Computed values

DFT (PBE) gives the calcium hydride CaH2 in Fm-3m, No. 225 a magnetic moment of 0.00 μB/formula unit. DFT (r2SCAN) predicts that Mn2CoGe in F-43m (remark: doubtful: the run may have ended in a false, metastable or unconverged electronic or spin state) has a magnetic moment of 8.93 μB/formula unit. hybrid DFT (HSE06) gives K8Bi7SbO24 in R3, No. 146 a total magnetic moment of 0.00 μB per formula unit. DFT (r2SCAN) predicts that the magnesium ruthenium oxide MgRuO4 in I4_1/amd, No. 141 has a net magnetic moment of 0.00 μB/formula unit. DFT (r2SCAN) gives Sr2InFeO5 in Ima2 a total magnetic moment of 0.00 μB per formula unit. r²SCAN+rVV10 predicts that the cesium lutetium arsenide Cs3LuAs2 in Ibam, No. 72 has a magnetic moment of 0.00 μB per formula unit. DFT (PBEsol) predicts that Fe4Ni in I4/m has a magnetic moment per formula unit of 10.79 μB. DFT (r2SCAN) gives HfZn3 in Cmcm a magnetic moment per formula unit of 0.00 μB. DFT (PBEsol) predicts that the barium strontium tin silicide Ba3SrSn3Si in Cm, No. 8 has a total magnetic moment of 0.00 μB/formula unit. DFT (r2SCAN) gives the lanthanum cobalt indium germanide La2Co4InGe3 in P-4m2, No. 115 a magnetic moment of 0.02 μB per formula unit. r²SCAN+rVV10 gives Ca2Al2O5 in Ima2 a net moment of 0.00 μB/formula unit. r²SCAN+rVV10 gives the lanthanum ruthenium fluoride LaRuF7 in P2_1, No. 4 a M_tot per f.u. of 0.00 μ_B. HISS gives Ni3Au3Ag2 in Fmm2 (remark: doubtful: the cell isn't fully relaxed; another spin order may be lower) a total spin moment per formula unit of 1.99 μB. r²SCAN+U gives AgNiO2 in P21/c (remark: the magnetic order is undecided) a total spin moment of 1.0 μB/formula unit. DFT (r2SCAN) gives the calcium titanium nitride CaTi4N5 in R-3m, No. 166 a total spin moment of 0.00 μB/formula unit. DFT (r2SCAN) gives the magnesium scandium zirconium nitride MgSc3Zr2N6 in C2/m, No. 12 a magnetic moment of 0.00 μB/formula unit. DFT (r2SCAN) gives CaLaGaHfO6 in Pc, No. 7 a total magnetic moment per formula unit of 0.00 μB. r²SCAN+rVV10 gives Ba2SrWO6 in C2/m a total magnetic moment of 0.00 μB per formula unit. DFT (r2SCAN) predicts that intermetallic Co7Pt in Fmm2, No. 42 has a magnetic moment of 13.18 μB per formula unit. DFT (r2SCAN) predicts that the tantalum niobium carbide Ta4NbC5 in R-3m, No. 166 has a magnetic moment of 0.00 μB per formula unit. hybrid DFT (HSE06) predicts that Zn2SbFe3O8 in R-3m, No. 166 (remark: another spin order may be lower) has a magnetic moment per formula unit of 13.00 μB. r²SCAN+rVV10 gives La2SbS in R-3m, No. 166 a total spin moment of 0.00 μB/formula unit. DFT (r2SCAN) gives the zirconium ruthenium nitride Zr10Ru3N6 in I4/mmm, No. 139 a M_tot per f.u. of 0.00 μ_B. r²SCAN+rVV10 predicts that FeSbO2At in P2_1/m, No. 11 has a total magnetic moment per formula unit of 0.00 μB.